r2SCAN+U run on alpha-ferrous molybdate [C2/m] finished: hole effective mass at 14 degrees from the direction perpendicular to the bc plane = 11 m₀, hole effective mass along the b axis = 11 m₀, hole eff. mass (14° from c) = 13 m₀